Calculated properties

When V2Pd (Fmmm, orthorhombic) is calculated with PET-MAD-S 1.6 (machine-learned potential) (remark: doubtful: it relaxed to a cell whose proportions differ from the given one's by over 8%), the mean atomic volume is 14 Å³ per atom. We ran HSE06 on Cd3Zn4Se7 (R3m, rhombohedral) and found that its calculated minimum direct band gap is 1.694 eV and its harmonic average of the effective mass of holes over crystal directions is 0.377 m₀. We ran r²SCAN+rVV10 on I4/mmm TiH2(101) on Fm-3m BaO(100) and found that its shortest interatomic distance across the interface is 1.87 Å and its interface dipole barrier is 3.11 eV. When CaNi3Se4 (R-3m, rhombohedral) is calculated with r2SCAN (remark: the magnetic order is undecided), the total magnetic moment per atom is 0.0 μB/atom.